CaTa4O11 [P6322, No. 182], XPS O 1s signal, reference: IrO2, in space group 136 | r²SCAN | E_B referred to the valence-band maximum (VBM): 527.86 eV | XPS binding energy shift: -2.14 eV | initial-state contribution to the core-level shift: -3.63 eV | relaxation contribution to the binding energy shift: 1.48 eV